Compound, Space group, System, Functional, Remark, Result
P63/mmc V2AlC(0001) on a P4/nmm NdOBr(001) substrate, -, -, r2SCAN+rVV10, -, shortest interatomic distance across the interface 2.52 angstrom; interfacial dipole shift 1.16 eV
Ba2GeSbTe5, Cmc21, -, r2SCAN+rVV10, -, avg. Bader vol. (Ba) 28.6 Å^3; avg. Bader vol. (Ge) 21.3 Å^3; avg. Bader vol. (Sb) 26.6 Å^3; avg. Bader vol. (Te) 43.0 Å^3
NbAgCs2Te4, Fddd, -, r2SCAN+rVV10, -, average volume per atom 40.1 Å³/atom
Ca2PdGa3, Cm, -, r2SCAN, -, C44 40.3 GPa; C55 35.0 GPa; C66 40.6 GPa; C15 -3.9 GPa; C25 14.3 GPa; C35 -3.6 GPa
KC3O4N3, C2/m, -, r2SCAN, -, ΔE_hull 700 meV/atom; cohesive energy E_c 4.80 eV atom⁻¹; ρ 2.17 g/cm³
GaZnNi2, Fm-3m, -, r2SCAN, -, per-atom electron population of the occupied Ga(4p) states 2.9; occupied Ga 4p band center relative to the Fermi level -4.31 eV
Zn2Sr2Sb2O, P63/mmc, at T = 300 K, r2SCAN, -, intragrain lattice thermal conductivity along a for a grain size of 100 nm 3.0 W m⁻¹ K⁻¹; grain-interior phonon thermal conductivity parallel to b at 100 nm grain size 3.0 W m⁻¹ K⁻¹; phonon thermal conductivity in the c direction inside one 100 nm grain 2.1 W m⁻¹ K⁻¹
calcium hydrogen difluoride (Ca(HF2)2), Fddd, -, r2SCAN, -, m_e* (DOS) 0.58 m0; N_c at 300 K 1.1e+19 cm⁻³; spacing of the two lowest CBs 1.43 eV; hole effective mass m_h* 6.5 m0; DOS effective mass m*_DOS (holes) 6.0 m0; N_V (300 K) 3.7e+20 cm⁻³
La2Cu7Zn3, P2/m, -, r2SCAN, -, average net Bader charge per La atom 1.44 e; average net Bader charge per Cu atom -0.35 e; average net Bader charge per Zn atom -0.15 e
CuMoO4, P21/c, -, r2SCAN, -, electron effective mass along b 3.5 m0; conduction-band effective mass 5° off the bc-plane normal 31 m0
Mn3Pd2, C2/m, -, r2SCAN+rVV10, -, ρ 8.65 g/cm³; E_hull (compound itself excluded from the hull) 28 meV/atom; cohesive energy E_c 4.26 eV atom⁻¹; Fermi-level density of states 0.41 per eV per atom
Cs2NbI2Cl4, I4/mmm, -, r2SCAN+rVV10, -, electron effective mass in the ab plane 3.1 m0; electron effective mass m_e* along the c direction 1.6 m0
PtIr3B3, R-3, -, r2SCAN, -, interband ε_2 at 3 eV 12; interband ε_2 at 5 eV 10
film of P63/mmc TaS2(0001) on R-3m CdCl2(0001), -, -, r2SCAN+rVV10 with HSE06 band edges, this method failed a lab check: a barrier's change between two metals on one substrate, φ_Bn 2.12 eV; φ_Bp 2.74 eV
TiMoN2, P63/mmc, "neutral N vacancy, N-rich", r2SCAN, -, defect formation enthalpy ΔH_f 0.65 eV
Y2PtTe, R-3m, "(11-20) surface, 6.1 Å film", HSE06, -, CBM depth below vacuum 3.11 eV